Calculated properties

Formula & Symmetry & Method & Result \\
\hline
V2Be3Si & R-3m & r²SCAN & cell volume V (hexagonal axes) 182.7 Å³; number of atoms in the cell 18; volume per atom 10.15 Å³ \\
Cs2PbCdBr6 & Pmm2 & LDA & unit cell volume (Z = 1) 348.8 Å³ \\
LiRhIn2 & Fm-3m & r²SCAN & cell volume (Z = 4) 269.9 Å³; volume per atom 16.87 Å³ \\
KV2O4(IO3)3 & Ima2 & BEEF-vdW & cell volume V 1251 Å³; number of formula units Z 4 \\
Sr2CaS3 & Immm & r2SCAN+rVV10 & conventional cell volume (Z = 2) 309.4 Å³; volume per atom 25.78 Å³ \\
Ge5 Ni6 Y3 & Immm & r²SCAN & unit-cell volume 433.7 Å³; number of formula units Z 2; volume per atom 15.49 Å³ \\
LuCd4O(BO3)3 & Cm & AM05 & unit cell volume (Z = 2) 422.6 Å³ \\
Ga1 In1 Rh2 & Fm-3m & r²SCAN & unit cell volume 240.8 Å³; number of formula units Z 4 \\
Cu1 Ga3 Sc2 & P3m1 & r2SCAN+D3(BJ)-ATM & unit-cell volume 101.7 Å³; number of formula units Z 1; volume per atom 16.95 Å³ \\
In2Ga5As5Sb2 & R3m & SevenNet-0 (machine-learned potential) & volume of the conventional unit cell (hexagonal axes) 1143 Å³; number of atoms in the cell 42 \\
Ca2 Ga1 Pb1 & Amm2 & GGA-PBEsol & volume of the unit cell (Z = 2) 226.4 Å³ \\
Ge2 Ni1 Si2 Zr3 & Pmm2 & GGA-PBEsol & unit cell volume (8 atoms) 134.2 Å³ \\
Pd4GeTi & P-6m2 & SevenNet-l3i5 (machine-learned potential) & volume of the conventional unit cell (Z = 1) 92.11 Å³; volume per atom 15.35 Å³ \\
Ge1 Na2 P4 Zn3 & Cm & r²SCAN & cell volume (Z = 2) 392.4 Å³; volume per atom 19.62 Å³ \\
Mn3 Mo1 Nb1 P5 & P2$_1$/m & r2SCAN+rVV10 & volume of the conventional unit cell (40 atoms) 564.8 Å³; volume per atom 14.12 Å³ \\
Al2 Mg5 Na4 P8 Si1 & P1 & HSEsol & unit cell volume 410.8 Å³; number of atoms in the cell 20 \\